Computed values

AlBa2Si in Amm2; DFT (PBEsol); unit-cell volume (8 atoms) 262.9 Å³
Ti2Ba3O7 in I4/mmm; MACE-MPA-0 (machine-learned potential); cell volume V (24 atoms) 352.0 Å³; volume per atom 14.67 Å³
Cd2TeSe in P4/mmm; r2SCAN+rVV10; volume of the unit cell 101.3 Å³; number of atoms in the cell 4; volume per atom 25.31 Å³
Ge3Si5 in P3m1; PET-MAD-S 1.6 (machine-learned potential); volume of the conventional unit cell 168.6 Å³; number of atoms in the cell 8
PTeO3F3 in P21/c; r2SCAN meta-GGA; cell volume 475.5 Å³; number of atoms in the cell 32
CaSc2FeO6 in R-3; DFT (PBEsol); cell volume V (hexagonal axes, 30 atoms) 347.0 Å³
InSc2N3 in Immm; SevenNet-0 (machine-learned potential); conventional cell volume (Z = 2) 143.5 Å³
Y3LuSb2Te2 in Cm; r2SCAN+D3(BJ)-ATM; unit-cell volume (16 atoms) 461.2 Å³; volume per atom 28.82 Å³
Ga6P4SbAs in Cm; GFN1-xTB (tight binding); unit-cell volume 567.1 Å³; number of formula units Z 2
MgCa2Li4Si2N6 in C2/m; r2SCAN meta-GGA; unit cell volume 320.4 Å³; number of formula units Z 2
osmium sesquisilicide (Os2Si3) in Pbcn; rev-vdW-DF2; volume of the unit cell (40 atoms) 567.2 Å³; volume per atom 14.18 Å³
V3NbRu2 in P4/mmm; r2SCAN meta-GGA; unit cell volume (Z = 1) 84.39 Å³
Ti2ZnSn in I-4m2; HSE06 hybrid DFT; volume of the unit cell (8 atoms) 138.9 Å³; volume per atom 17.36 Å³
MgPbSe2 in R3m; MACE-MPA-0 (machine-learned potential); unit cell volume (hexagonal axes) 306.5 Å³; number of atoms in the cell 12; volume per atom 25.55 Å³
Y3C in C2/m; rev-vdW-DF2; unit cell volume (16 atoms) 398.9 Å³
Ti4Co4Cu4Ga2AlIn in I-42m; PET-OMat-S (machine-learned potential); unit-cell volume 427.7 Å³; number of atoms in the cell 32; volume per atom 13.36 Å³
AgRbF6 in R-3m; optB88-vdW; conventional cell volume (hexagonal axes) 388.7 Å³; number of formula units Z 3
La2Cu2Mg in P4/mbm; r2SCAN meta-GGA; unit cell volume (10 atoms) 246.7 Å³; volume per atom 24.67 Å³
SnGaCu in F-43m; r2SCAN meta-GGA; conventional cell volume (Z = 4) 226.6 Å³
Sr5N2Se2 in C2/m; DFT (PBEsol); volume of the unit cell 463.4 Å³; number of atoms in the cell 18
GaIr2OsMn4 in Pmm2; r2SCAN meta-GGA; unit cell volume 110.8 Å³; number of atoms in the cell 8
ε1-tricopper germanide in Pmmn; DFT (PBEsol); unit cell volume (Z = 2) 98.02 Å³; volume per atom 12.25 Å³
AgFeZr4 in P4/mcc; r2SCAN meta-GGA; cell volume V (Z = 2) 241.5 Å³; volume per atom 20.13 Å³
Sc6Ge2AsTe3 in C2/m; r2SCAN meta-GGA; unit cell volume (Z = 2) 557.0 Å³; volume per atom 23.21 Å³